- TiTa₂O₆ in P4₂/mnm, no. 136: r²SCAN+U Curie Weiss temperature -30 K
- Bi₆CoO₈(SO₄)₂ in C2, no. 5: r²SCAN+U Curie Weiss temperature -1.2 K
- Y₂Ru₂Zn in Immm, no. 71: r²SCAN Curie Weiss temperature 80 K
- C₂₀H₁₂MnN₂O₄ in C2/c, no. 15: r²SCAN+rVV10 Curie Weiss temperature -63 K
- AgPdGaF6 in P42nm: r²SCAN Curie Weiss temperature -4.3 K
- NiCoPd2Te6 in R3: r²SCAN Curie Weiss temperature 137 K
- FeOTe in Pmma, no. 51: r²SCAN Curie Weiss temperature -603 K
- CuZnSnO₄ in Imma, no. 74: r²SCAN+U Curie Weiss temperature 15 K